r2SCAN+rVV10 run on LiCaBiTe (P4/nmm) finished: unit cell volume = 219.0 Å³, number of formula units Z = 2
r2SCAN+rVV10 run on Ta4HgSe (Pmma) finished: volume of the unit cell = 224.9 Å³, number of formula units Z = 2